With r2SCAN, we obtain for Cd₂ScNbO₆ (space group P2₁/c, monoclinic) a r2SCAN band gap without spin-orbit coupling of 3.30 eV.